Simulation summary

When Y$_3$Ga$_2$InN$_6$ [C2/m] is calculated with HSE06, the unit cell volume (Z = 2) is 305.4 Å³.

When Li$_2$BiNbO$_6$ [R3] is calculated with PET-MAD-S 1.6 (machine-learned potential), the unit cell volume (hexagonal axes, Z = 3) is 329.5 Å³.

When BaXeF$_8$ [P1] is calculated with r2SCAN, the unit cell volume (10 atoms) is 153.5 Å³.

When Heusler Cu$_2$TiIn [Fm$\bar{3}$m] is calculated with r2SCAN, the unit cell volume (Z = 4) is 238.1 Å³ and the volume per atom is 14.88 Å³.

When C$_7$H$_{14}$N$_4$OS [P$\bar{1}$] is calculated with r2SCAN+rVV10, the unit cell volume is 486.0 Å³ and the number of formula units Z is 2.

We ran PBE on strontium diiodide (SrI$_2$) [Pnma] and found that its unit cell volume (Z = 4) is 538.7 Å³.

When Cs2NaLiGe2F12 [C2] is calculated with PET-MAD-S 1.6+D3(BJ) (machine-learned potential), the unit cell volume is 627.7 Å³ and the number of formula units Z is 2.

We ran PBEsol on Cs$_4$TeSe [P4/mmm] and found that its unit cell volume is 312.6 Å³ and its number of formula units Z is 1.

We ran r2SCAN+rVV10 on MgAlSe2Br [P3m1] and found that its unit cell volume (5 atoms) is 123.1 Å³ and its volume per atom is 24.62 Å³.

When ordered Mg$_{0.5}$Zn$_{0.5}$S [R$\bar{3}$m] is calculated with PBEsol, the unit cell volume (hexagonal axes) is 199.4 Å³ and the number of atoms in the cell is 12.

We ran LAK on NaLuPd$_6$O$_8$ [Pm$\bar{3}$] and found that its unit cell volume is 199.2 Å³ and its number of formula units Z is 1.

We ran PBEsol on Hg$_7$O$_3$Cl$_2$ [Pbcm] and found that its unit cell volume (48 atoms) is 1061 Å³ and its volume per atom is 22.11 Å³.

We ran PBE on AlB2-type niobium diboride [P6/mmm] and found that its unit cell volume is 27.74 Å³, its number of formula units Z is 1 and its volume per atom is 9.246 Å³.

We ran r2SCAN on BaRuH$_8$ [I$\bar{4}$m2] and found that its unit cell volume (Z = 2) is 208.8 Å³.

When ZrNiH$_2$ [Cmmm] is calculated with PBE, the unit cell volume is 143.7 Å³ and the number of formula units Z is 4.

We ran SevenNet-0 (machine-learned potential) on CuAgSi$_4$Sb$_6$ [Cm] and found that its unit cell volume is 671.4 Å³, its number of atoms in the cell is 24 and its volume per atom is 27.97 Å³.